First-principles data

When monoclinic La4SbPTe2 (P2/m) is calculated with r2SCAN+rVV10, the states at the Fermi level is 0.47 per eV per atom.

When rhombohedral Cu3MgCr8Se16 (R3m) is calculated with r2SCAN, the states at the Fermi level is 0.36 per eV per atom.

When monoclinic Ti5TaC5 (C2/m) is calculated with r2SCAN, the states at the Fermi level is 0.34 per eV per atom.

We ran r2SCAN on hexagonal BaIr2 (P6/mmm) and found that its states at the Fermi level is 1.01 per eV per atom.

We ran r2SCAN on rhombohedral Mg2Pd3Sb2 (R3m) and found that its states at the Fermi level is 0.39 per eV per atom.

When MoPd3 (R-3m) is calculated with r2SCAN, the states at the Fermi level is 1.17 per eV per atom.

When orthorhombic AgAu5 (Cmmm) is calculated with r2SCAN, the states at the Fermi level is 0.26 per eV per atom.

We ran r2SCAN on monoclinic Au6ZnSn (C2/m) and found that its states at the Fermi level is 0.36 per eV per atom.

When NaV2Br6 (C2/m) is calculated with r2SCAN+U+rVV10, the states at the Fermi level is 0.40 per eV per atom.

When rhombohedral Pt2Te4Cl (R-3m) is calculated with r2SCAN+rVV10, the states at the Fermi level is 0.25 per eV per atom.

We ran r2SCAN on LaZnIn3 (I-4m2) and found that its states at the Fermi level is 0.28 per eV per atom.

We ran r2SCAN on tetragonal MgPdAs (P4/nmm) and found that its states at the Fermi level is 0.46 per eV per atom.